Simulation summary

When Sc$_{5}$P$_{4}$S in I4/m is calculated with r2SCAN, the elastic constant (C16) is 16.8 GPa.
When Ba7Sr4Ca in C2/m is calculated with r2SCAN, the elastic constant (C11) is 23.4 GPa, the elastic constant (C12) is 3.9 GPa, the elastic constant (C13) is 3.5 GPa, the elastic constant (C22) is 23.0 GPa, the elastic constant (C23) is 1.5 GPa and the elastic constant (C33) is 25.1 GPa.
When FePSe in P2$_{1}$/c is calculated with r2SCAN, the elastic constant (C44) is 122 GPa, the elastic constant (C55) is 102 GPa, the elastic constant (C66) is 131 GPa, the elastic constant (C15) is 11.3 GPa, the elastic constant (C25) is -11.6 GPa and the elastic constant (C35) is -37.9 GPa.
We ran r2SCAN on In$_{2}$Sn$_{3}$S$_{7}$ in P2$_{1}$/m and found that its elastic constant (C11) is 74.1 GPa, its elastic constant (C12) is 21.6 GPa, its elastic constant (C13) is 19.3 GPa, its elastic constant (C22) is 106 GPa, its elastic constant (C23) is 24.4 GPa and its elastic constant (C33) is 52.0 GPa.
When Y$_{5}$ScCu$_{4}$ in P4/mmm is calculated with r2SCAN, the elastic constant (C11) is 117 GPa, the elastic constant (C12) is 40.6 GPa, the elastic constant (C13) is 41.3 GPa, the elastic constant (C33) is 111 GPa, the elastic constant (C44) is 37.5 GPa and the elastic constant (C66) is 31.0 GPa.
We ran r2SCAN+rVV10 on Y6BiSb3Se2 in C2/m and found that its elastic constant (C11) is 160 GPa, its elastic constant (C12) is 22.6 GPa, its elastic constant (C13) is 26.0 GPa, its elastic constant (C22) is 123 GPa, its elastic constant (C23) is 62.4 GPa and its elastic constant (C33) is 120 GPa.
We ran r2SCAN on Na$_{2}$Sn(C$_{2}$O$_{4}$)$_{2}$ in C2/c and found that its elastic constant (C44) is 22.9 GPa, its elastic constant (C55) is 19.4 GPa, its elastic constant (C66) is 16.5 GPa, its elastic constant (C15) is -3.8 GPa, its elastic constant (C25) is -8.6 GPa and its elastic constant (C35) is -3.8 GPa.
When CsRbSnTeS2 in C2/m is calculated with r2SCAN+rVV10, the elastic constant (C11) is 29.8 GPa, the elastic constant (C12) is 5.3 GPa, the elastic constant (C13) is 13.0 GPa, the elastic constant (C22) is 35.6 GPa, the elastic constant (C23) is 1.1 GPa and the elastic constant (C33) is 32.6 GPa.
We ran r2SCAN on Ta6VW in I4/mmm and found that its elastic constant (C11) is 318 GPa, its elastic constant (C12) is 155 GPa, its elastic constant (C13) is 149 GPa, its elastic constant (C33) is 292 GPa, its elastic constant (C44) is 82.3 GPa and its elastic constant (C66) is 64.5 GPa.
When Ca$_{2}$NiSi$_{2}$ in C2/m is calculated with r2SCAN, the elastic constant (C44) is 46.3 GPa, the elastic constant (C55) is 39.4 GPa, the elastic constant (C66) is 33.7 GPa, the elastic constant (C15) is -10.5 GPa, the elastic constant (C25) is -5.5 GPa and the elastic constant (C35) is -21.3 GPa.
When C$_{12}$H$_{20}$Si$_{2}$ in C222$_{1}$ is calculated with r2SCAN+rVV10, the elastic constant (C11) is 15.7 GPa, the elastic constant (C12) is 8.0 GPa, the elastic constant (C13) is 4.0 GPa, the elastic constant (C22) is 27.6 GPa, the elastic constant (C23) is 1.8 GPa and the elastic constant (C33) is 17.5 GPa.
When CaMnZnP in P4/nmm is calculated with r2SCAN, the elastic constant (C11) is 98.8 GPa, the elastic constant (C12) is 34.4 GPa, the elastic constant (C13) is 24.3 GPa, the elastic constant (C33) is 86.0 GPa, the elastic constant (C44) is 14.0 GPa and the elastic constant (C66) is 29.8 GPa.
We ran r2SCAN on La$_{2}$CoSi$_{3}$ in P6/mmm and found that its elastic constant (C11) is 200 GPa, its elastic constant (C12) is 45.9 GPa, its elastic constant (C13) is 36.6 GPa, its elastic constant (C33) is 142 GPa and its elastic constant (C44) is 60.9 GPa.
We ran r2SCAN on Ba$_{2}$Pd$_{3}$P$_{3}$ in Immm and found that its elastic constant (C11) is 140 GPa, its elastic constant (C12) is 61.6 GPa, its elastic constant (C13) is 69.9 GPa, its elastic constant (C22) is 121 GPa, its elastic constant (C23) is 62.3 GPa and its elastic constant (C33) is 148 GPa.
When Ta$_{2}$VF$_{12}$ in P-1 is calculated with r2SCAN+U+rVV10, the elastic constant (C45) is 0.4 GPa, the elastic constant (C46) is -0.3 GPa and the elastic constant (C56) is -5.9 GPa.
When Ba$_{2}$Ir$_{2}$Ga$_{2}$B in C2/m is calculated with r2SCAN, the elastic constant (C46) is 0.2 GPa.